Simulation summary

[GW (G₀W₀@r2SCAN)] monoclinic Cd2Ge2AsP3 (C2, monoclinic), start: r²SCAN: theoretical bandgap = 1.33 eV
[r²SCAN] tetragonal Hf2Mg (I4/mmm, tetragonal): ε′(633 nm) = 3.3, imaginary relative permittivity (2nk) at 633 nm = 25
[r2SCAN+SOC] Al2O3 (C2/m), holes: thermopower at 600 K for a doping level of 1e+18 cm⁻³ = 777 μV/K, thermopower at 600 K for a doping level of 1e+19 cm⁻³ = 578 μV/K, thermopower at 600 K for a doping level of 1e+20 cm⁻³ = 380 μV/K, thermopower at 600 K for a doping level of 1e+21 cm⁻³ = 176 μV/K
[HSE06] triclinic Li4P2O7 (P-1, triclinic): net magnetic moment μ = 0.00 Bohr magnetons per atom
[PBEsol+SOC] monoclinic NiCoRh8 (P2/m, monoclinic): net magnetic moment μ = 0.28 Bohr magnetons per atom
[PBEsol] orthorhombic GaAgZr2 (Pmm2, orthorhombic): volume = 18.8 Å³ per atom
[r²SCAN] Ag2Sc2SnS6 (C2/m): elastic tensor component C11 = 123 GPa, elastic tensor component C12 = 40.4 GPa, elastic tensor component C13 = 42.8 GPa, elastic tensor component C22 = 108 GPa, elastic tensor component C23 = 28.0 GPa, elastic tensor component C33 = 77.2 GPa
[r2SCAN+U] rhombohedral Pu3TlK2O12 (R-3m, rhombohedral): ⟨q_Bader⟩(K) = 0.92 e, ⟨q_Bader⟩(Tl) = 0.83 e, ⟨q_Bader⟩(Pu) = 2.80 e, ⟨q_Bader⟩(O) = -0.92 e
[r2SCAN+rVV10 with HSE06 band edges] orthorhombic Sn2S3(001) grown on rhombohedral GeSb2Te4(0001): VBM of Sn2S3 relative to GeSb2Te4 = -0.702 eV
[r2SCAN+rVV10] monoclinic Zr2MgRb2Se6 (C2/m, monoclinic): absolute value of the nuclear quadrupole coupling constant of magnesium = 0.734 MHz, highest ν_NQR(Mg) = 0.216 MHz, zirconium electric field gradient (Vzz) = -0.73 ×10²¹ V/m², quadrupole asymmetry parameter for zirconium = 0.32, absolute value of the nuclear quadrupole coupling constant of zirconium = 3.12 MHz, highest ν_NQR(Zr) = 0.919 MHz
[r2SCAN with HSE06 band edges] orthorhombic ZnAs (Pbca, orthorhombic), N(As) defect: E_ZPL (electron capture, initial charge -1) = 0.51 eV, relaxation energy E_rel (electron capture, initial charge -1) = 0.57 eV, mean phonon energy ħω for electron capture at q = -1 = 5 meV, lower-bound Huang-Rhys factor for capture of an electron by the defect with charge -1 = 121.3, classical barrier for nonradiative electron capture in the -1 charge state = 0.00 eV
[r2SCAN+U] MgFe(CO3)2 (P-1), at 300 K: frequency ω at which the normalized cumulative κL of 100 nm grains reaches 50% = 132 cm⁻¹, frequency ω at which the normalized cumulative κL of 100 nm grains reaches 90% = 265 cm⁻¹
[r²SCAN] monoclinic NaTlS2O8 (C2/m, monoclinic): theoretical minimum vertical band gap in the presence of SOC = 2.63 eV
[r2SCAN+rVV10] orthorhombic ZnCs3I5 (Pnma, orthorhombic): splitting of the top two valence bands = 0.00 eV
[r2SCAN+U] christelite (Cu2Zn3(SO4)2(OH)6·4H2O): sulfur electric field gradient (Vzz) = 0.70 ×10²¹ V/m², quadrupole asymmetry parameter for sulfur = 0.84, absolute value of the nuclear quadrupole coupling constant of sulfur = 1.17 MHz, highest ν_NQR(S) = 0.648 MHz
[r2SCAN+rVV10] rhombohedral BaSiF6(11-20) on top of cubic Rb2PtCl6(111): ideal work of separation = 0.344 J/m2, minimum distance across the interface d_min = 2.80 Å, interface dipole Δ = 0.514 eV
[r2SCAN+rVV10, against HSE06's band edges] orthorhombic CdHg2Te2S (Cmc2_1, orthorhombic), F(i) defect: donor level below the CBM = 0.40 eV, EA − EV = 0.27 eV, energy separation between the deepest defect level and the nearest band edge = 0.27 eV
[r²SCAN] V12FeAl3 (Pmmm): ⟨q_Bader⟩(V) = 0.22 e, ⟨q_Bader⟩(Fe) = -1.38 e, ⟨q_Bader⟩(Al) = -0.41 e
[HSE06] monoclinic Nb3InTe3 (P2_1/m, monoclinic): theoretical fundamental gap including spin–orbit effects = 0.00 eV
[r²SCAN] orthorhombic GaAl2Zn3Y6 (Immm, orthorhombic): electronic density of states near the Fermi level (within about 0.4 eV) = 0.557 states/eV per atom, highest Γ-point phonon frequency of the simulation cell = 258.6 cm⁻¹, mixing enthalpy with respect to Fm-3m Y2ZnAl and Fm-3m Y2ZnGa = -1.654 meV atom⁻¹
[r²SCAN] Ca3Cu2Zn2Sb4 (P-3m1): elastic tensor component C11 = 127 GPa, elastic tensor component C12 = 40.3 GPa, elastic tensor component C13 = 25.3 GPa, elastic tensor component C33 = 74.8 GPa
[r²SCAN] YIr2Sn2 (P4/nmm): ε′(633 nm) = 1.2, imaginary relative permittivity (2nk) at 633 nm = 16
[r2SCAN+rVV10] orthorhombic AgY3S (Pnma, orthorhombic): plasma frequency ωp = 1.81 eV, vF,rms = 2.33 ×10⁵ m/s, ρ0λ product = 38.6 ×10⁻¹⁶ Ω m², lowest Drude plasma frequency = 0.83 eV, largest principal value of ωp = 2.64 eV, product of resistivity and electron mean free path along the most favourable axis = 19.5 ×10⁻¹⁶ Ω m²
[r2SCAN+SOC] tetragonal TlCs4Cl5 (I4, tetragonal), [100] axis strained uniaxially by +2.4%: volume = 41.4 Å³ per atom